Calculations on CaCu4As2 (R-3m, #166) with r²SCAN yield a ratio of the second-greatest to the greatest of the three principal plasma energies of 1, a share of sunlight that a flat surface absorbs of 55 %, a transmittance of daylight through a film 10 nm thick of 23 %, a plasmonic quality −ε1/ε2 at 800 nm of 0.00, a reflectance at 800 nm of 47 % and a contrast of the reflectance between polarisations at 800 nm of 2 points.
With r²SCAN, we obtain for Sc6SiS5 (C2/m, #12) a ratio of the second-greatest to the greatest of the three principal plasma energies of 0.94, a share of sunlight that a flat surface absorbs of 47 %, a transmittance of daylight through a film 200 nm thick of 0.00 %, a plasmonic quality −ε1/ε2 at 555 nm of 0.00, a reflectance at 555 nm of 27 % and a contrast of the reflectance between polarisations at 555 nm of 4 points.
With r²SCAN, we obtain for BaPd2Sn (Pnma, #62) a ratio of the second-greatest to the greatest of the three principal plasma energies of 0.89, a share of sunlight that a flat surface absorbs of 50 %, a transmittance of daylight through a film 200 nm thick of 0.00 %, a plasmonic quality −ε1/ε2 at 555 nm of 0.07, a reflectance at 555 nm of 51 % and a contrast of the reflectance between polarisations at 555 nm of 10 points.
Calculations on Pt2Al3Ge (Pnma, #62) with r²SCAN yield a ratio of the second-greatest to the greatest of the three principal plasma energies of 0.87, a share of sunlight that a flat surface absorbs of 26 %, a transmittance of daylight through a film 10 nm thick of 55 %, a plasmonic quality −ε1/ε2 at 800 nm of 2.82, a reflectance at 800 nm of 88 % and a contrast of the reflectance between polarisations at 800 nm of 2 points.
With r²SCAN, we obtain for La3Ag2Tl (P-3m1, #164) a ratio of the second-greatest to the greatest of the three principal plasma energies of 1, a share of sunlight that a flat surface absorbs of 41 %, a transmittance of daylight through a film 200 nm thick of 0.00 %, a plasmonic quality −ε1/ε2 at 555 nm of 0.29, a reflectance at 555 nm of 57 % and a contrast of the reflectance between polarisations at 555 nm of 1 points.
With r²SCAN, we obtain for YNiC2 (Amm2, #38) a ratio of the second-greatest to the greatest of the three principal plasma energies of 0.56, a share of sunlight that a flat surface absorbs of 58 %, a transmittance of daylight through a film 10 nm thick of 35 %, a plasmonic quality −ε1/ε2 at 633 nm of 0.00, a reflectance at 633 nm of 44 % and a contrast of the reflectance between polarisations at 633 nm of 22 points.
Calculations on Mo12NiSi3 (Fm-3, #202) with r²SCAN yield a ratio of the second-greatest to the greatest of the three principal plasma energies of 1, a share of sunlight that a flat surface absorbs of 35 %, a transmittance of daylight through a film 200 nm thick of 0.00 %, a plasmonic quality −ε1/ε2 at 555 nm of 0.03, a reflectance at 555 nm of 62 % and a contrast of the reflectance between polarisations at 555 nm of 0 points.
With r²SCAN, we obtain for Cs2Hg15Cd2 (R-3m, #166) a ratio of the second-greatest to the greatest of the three principal plasma energies of 0.88, a share of sunlight that a flat surface absorbs of 41 %, a transmittance of daylight through a film 10 nm thick of 19 %, a plasmonic quality −ε1/ε2 at 633 nm of 0.08, a reflectance at 633 nm of 59 % and a contrast of the reflectance between polarisations at 633 nm of 12 points.
With r²SCAN, we obtain for Nb3Mo3AlSi (R3, #146) a ratio of the second-greatest to the greatest of the three principal plasma energies of 0.98, a share of sunlight that a flat surface absorbs of 38 %, a transmittance of daylight through a film 10 nm thick of 16 %, a plasmonic quality −ε1/ε2 at 633 nm of 0.00, a reflectance at 633 nm of 57 % and a contrast of the reflectance between polarisations at 633 nm of 1 points.
With r²SCAN, we obtain for MnFeCo2 (P4/mmm, #123) a ratio of the second-greatest to the greatest of the three principal plasma energies of 0.95, a share of sunlight that a flat surface absorbs of 43 %, a transmittance of daylight through a film 10 nm thick of 19 %, a plasmonic quality −ε1/ε2 at 633 nm of 0.00, a reflectance at 633 nm of 54 % and a contrast of the reflectance between polarisations at 633 nm of 0 points.
With r²SCAN, we obtain for Hf4BN2 (Cmcm) a ratio of the second-greatest to the greatest of the three principal plasma energies of 0.90, a share of sunlight that a flat surface absorbs of 47 %, a transmittance of daylight through a film 10 nm thick of 33 %, a plasmonic quality −ε1/ε2 at 633 nm of 0.055, a reflectance at 633 nm of 52 % and a contrast of the reflectance between polarisations at 633 nm of 13 points.
With r²SCAN, we obtain for Mg2Ga4Sn (I4/mmm, #139) a ratio of the second-greatest to the greatest of the three principal plasma energies of 1, a share of sunlight that a flat surface absorbs of 31 %, a transmittance of daylight through a film 10 nm thick of 9 %, a plasmonic quality −ε1/ε2 at 300 nm of 1.72, a reflectance at 300 nm of 77 % and a contrast of the reflectance between polarisations at 300 nm of 2 points.
Calculations on Tm6Ni2Pb (Immm, #71) with r²SCAN yield a ratio of the second-greatest to the greatest of the three principal plasma energies of 0.99, a share of sunlight that a flat surface absorbs of 44 %, a transmittance of daylight through a film 10 nm thick of 27 %, a plasmonic quality −ε1/ε2 at 633 nm of 0.09, a reflectance at 633 nm of 54 % and a contrast of the reflectance between polarisations at 633 nm of 15 points.